InPt$_5$Si (No. 123) was studied in r2SCAN, where its volume of the conventional unit cell (7 atoms) equals 111.2 Å³ and its volume per atom equals 15.89 Å³.
Within PBEsol, CuNiIr (No. 107) is found to have a volume of the conventional unit cell of 72.43 Å³ and a number of formula units Z of 2.
BaCaAu2Bi2 (C2/m) was studied in PET-OMat-S (machine-learned potential), where its volume of the conventional unit cell equals 362.1 Å³ and its number of atoms in the cell equals 12.
GaInAs$_2$ (No. 156) was studied in PET-OMAD-S (machine-learned potential), where its volume of the conventional unit cell (4 atoms) equals 102.0 Å³ and its volume per atom equals 25.50 Å³.
Within r2SCAN, ZrCoPd2 (P3m1) is found to have a volume of the conventional unit cell of 361.0 Å³, a number of formula units Z of 6 and a volume per atom of 15.04 Å³.
beta-GaS (No. 194) was studied in MACE-MPA-0+D3(BJ) (machine-learned potential), where its volume of the conventional unit cell equals 176.7 Å³, its number of atoms in the cell equals 8 and its volume per atom equals 22.09 Å³.
Within r²SCAN+rVV10, TaScO$_3$S (No. 2) is found to have a volume of the conventional unit cell of 648.0 Å³, a number of atoms in the cell of 48 and a volume per atom of 13.50 Å³.
HfSiC$_2$ (No. 156) was studied in PBE, where its volume of the conventional unit cell equals 159.1 Å³ and its number of atoms in the cell equals 12.
Au$_2$Mn (No. 139) was studied in PET-OMat-S (machine-learned potential), where its volume of the conventional unit cell (Z = 2) equals 101.3 Å³.
Within EAM (force field), PdFe (Pm-3m) (remark: not the ground state) is found to have a volume of the conventional unit cell of 26.29 Å³ and a number of atoms in the cell of 2.
Ga$_2$In$_2$PSb$_3$ (No. 156) was studied in r²SCANh, where its volume of the conventional unit cell equals 234.0 Å³ and its number of atoms in the cell equals 8.
Ga$_3$AlCdZnO$_8$ (No. 2) was studied in r²SCAN+D3(BJ), where its volume of the conventional unit cell equals 147.2 Å³ and its number of atoms in the cell equals 14.
Within r2SCAN, Ga$_2$ZnAgSc$_4$ (No. 166) is found to have a volume of the conventional unit cell (hexagonal axes) of 454.8 Å³, a number of formula units Z of 3 and a volume per atom of 18.95 Å³.
V$_3$B$_4$ (No. 71) was studied in r2SCAN, where its volume of the conventional unit cell equals 118.2 Å³ and its number of formula units Z equals 2.
Within r²SCAN+rVV10, Ti12Cu3Ni (I4/mmm) is found to have a volume of the conventional unit cell of 493.5 Å³, a number of atoms in the cell of 32 and a volume per atom of 15.42 Å³.
Within PET-OMAD-S+D3(BJ) (machine-learned potential), Al$_4$CO$_4$ (No. 36) is found to have a volume of the conventional unit cell of 442.4 Å³, a number of atoms in the cell of 36 and a volume per atom of 12.29 Å³.
Within optB86b-vdW, InC2N3 (P-1) is found to have a volume of the conventional unit cell (Z = 2) of 189.8 Å³ and a volume per atom of 15.82 Å³.
Ag2InAlSe4 (C2) was studied in MACE-MPA-0 (machine-learned potential), where its volume of the conventional unit cell equals 434.6 Å³, its number of atoms in the cell equals 16 and its volume per atom equals 27.16 Å³.
V$_2$Ti$_5$N$_8$ (No. 12) was studied in r²SCAN-L, where its volume of the conventional unit cell (30 atoms) equals 290.4 Å³.
In$_4$Co (No. 221) was studied in LDA, where its volume of the conventional unit cell equals 116.1 Å³ and its number of formula units Z equals 1.
TiCuPSe$_5$ (No. 2) was studied in r²SCAN+rVV10, where its volume of the conventional unit cell equals 763.5 Å³, its number of atoms in the cell equals 32 and its volume per atom equals 23.86 Å³.
Within r2SCAN, ordered HfW$_{0.5}$Mo$_{0.5}$Si$_4$ (Cmm2) is found to have a volume of the conventional unit cell (24 atoms) of 352.6 Å³ and a volume per atom of 14.69 Å³.
In$_2$Co (No. 225) was studied in PET-OMat-S (machine-learned potential), where its volume of the conventional unit cell (12 atoms) equals 239.1 Å³ and its volume per atom equals 19.92 Å³.
Within PBEsol, ReCsF$_6$ (No. 148) is found to have a volume of the conventional unit cell (hexagonal axes, Z = 3) of 445.7 Å³.